DFT results

- In3W2Se7 (P-6): vdW-DF3-opt2 cell volume (24 atoms) 612.7 Å³, volume per atom 25.53 Å³
- AlCTaZr (P6₃mc, No. 186): BEEF-vdW volume of the unit cell (Z = 2) 125.9 Å³, volume per atom 15.74 Å³
- Hf₄Se₁₀Zr (C2/m, No. 12): r2SCAN+D3(BJ) conventional cell volume 755.0 Å³, number of formula units Z 2
- C₂Ge₅Si₆Sn (R3m, No. 160): MACE-MPA-0 (machine-learned potential) volume of the unit cell (hexagonal axes, 42 atoms) 812.9 Å³, volume per atom 19.35 Å³
- Pb5CdSe3Te3 (P3m1): HSE06 volume of the unit cell 368.5 Å³, number of formula units Z 1
- BaBeS₂ (I-42d, No. 122): HSEsol cell volume V (Z = 4) 338.7 Å³
- Ac₂AlCoO₆ (Fm-3m, No. 225): r2SCAN volume of the conventional unit cell (40 atoms) 460.0 Å³
- B19 NbPt: PBEsol conventional cell volume (4 atoms) 63.48 Å³, volume per atom 15.87 Å³
- Nb3B8 (C2/m): PBE unit cell volume 213.8 Å³, number of formula units Z 2, volume per atom 9.720 Å³
- LiMn₆Si₆ (P6/mmm, No. 191): r2SCAN unit cell volume (Z = 1) 169.5 Å³, volume per atom 13.04 Å³
- Bi₃In₂Sb (P-6m2, No. 187): PET-OMAD-S (machine-learned potential) cell volume V (Z = 1) 183.9 Å³
- MoO₂Pb (P3m1, No. 156): r2SCAN+rVV10 conventional cell volume (Z = 1) 57.07 Å³
- A15 tungsten: PBEsol unit-cell volume (8 atoms) 127.8 Å³
- Al₈CoY₂ (P4/mmm, No. 123): r2SCAN volume of the unit cell (11 atoms) 195.8 Å³
- Ag2Cu2Sn (I4mm): r2SCAN unit cell volume 164.8 Å³, number of atoms in the cell 10
- Mo₆Ta (R-3m, No. 166): MACE-MPA-0 (machine-learned potential) volume of the unit cell (hexagonal axes) 336.0 Å³, number of atoms in the cell 21